Calculated properties

* Ag3Au2Ga in Pmm2: r²SCAN energy above hull 108 meV/atom, cohesive energy 3.05 eV/atom, states at Fermi level 0.25 per eV per atom, unenhanced Sommerfeld coefficient 3.54 mJ/(mol K²), density 12.62 g/cm³, formation energy with spin-orbit coupling -0.006 eV/atom
* Sc4Sb3P in Cmmm: r²SCAN energy above hull 48 meV/atom, cohesive energy 4.61 eV/atom, states at Fermi level 0.15 per eV per atom, unenhanced Sommerfeld coefficient 2.88 mJ/(mol K²), density 5.04 g/cm³, formation energy with spin-orbit coupling -1.217 eV/atom
* Nb6Sn5 in Immm: r²SCAN energy above hull 0.0 meV/atom, cohesive energy 5.17 eV/atom, states at Fermi level 0.50 per eV per atom, unenhanced Sommerfeld coefficient 12.9 mJ/(mol K²), density 8.64 g/cm³, formation energy with spin-orbit coupling -0.184 eV/atom; vs lab value: density = 8.6 g/cm³
* Sc3Mg in P63/mmc: r²SCAN energy above hull 34 meV/atom, cohesive energy 3.44 eV/atom, states at Fermi level 1.21 per eV per atom, unenhanced Sommerfeld coefficient 11.44 mJ/(mol K²), density 2.72 g/cm³
* μ-Nb6Fe7: r²SCAN energy above hull 0.0 meV/atom, cohesive energy 5.51 eV/atom, states at Fermi level 0.80 per eV per atom, unenhanced Sommerfeld coefficient 24.4 mJ/(mol K²), density 8.37 g/cm³
* TaNbZn4 in F-43m: r²SCAN energy above hull 2 meV/atom, cohesive energy 3.57 eV/atom, states at Fermi level 0.38 per eV per atom, unenhanced Sommerfeld coefficient 5.28 mJ/(mol K²), density 10.13 g/cm³, formation energy with spin-orbit coupling -0.194 eV/atom
* WMoCr2 in Fm-3m: r²SCAN energy above hull 169 meV/atom, cohesive energy 4.98 eV/atom, states at Fermi level 0.48 per eV per atom, unenhanced Sommerfeld coefficient 4.48 mJ/(mol K²), density 11.69 g/cm³, formation energy with spin-orbit coupling 0.170 eV/atom
* Fe6Ge2C in P4/mmm: r²SCAN energy above hull 155 meV/atom, cohesive energy 4.73 eV/atom, states at Fermi level 0.46 per eV per atom, unenhanced Sommerfeld coefficient 9.81 mJ/(mol K²), density 7.78 g/cm³
* SrSc2Ga4 in Immm: r²SCAN energy above hull 86 meV/atom, cohesive energy 3.59 eV/atom, states at Fermi level 0.54 per eV per atom, unenhanced Sommerfeld coefficient 8.82 mJ/(mol K²), density 4.93 g/cm³
* MgAuZnGa in R3m: r²SCAN energy above hull 65 meV/atom, cohesive energy 2.63 eV/atom, states at Fermi level 0.26 per eV per atom, unenhanced Sommerfeld coefficient 2.48 mJ/(mol K²), density 8.16 g/cm³, formation energy with spin-orbit coupling -0.288 eV/atom
* Sb3TeSe3 in I-43m: r²SCAN+rVV10 energy above hull 90 meV/atom, cohesive energy 2.86 eV/atom, states at Fermi level 0.31 per eV per atom, unenhanced Sommerfeld coefficient 5.11 mJ/(mol K²), density 5.93 g/cm³, formation energy with spin-orbit coupling -0.145 eV/atom
* Hf3Ga3Al in Cmcm: r²SCAN energy above hull 22 meV/atom, cohesive energy 5.01 eV/atom, states at Fermi level 0.45 per eV per atom, unenhanced Sommerfeld coefficient 7.42 mJ/(mol K²), density 10.21 g/cm³, formation energy with spin-orbit coupling -0.556 eV/atom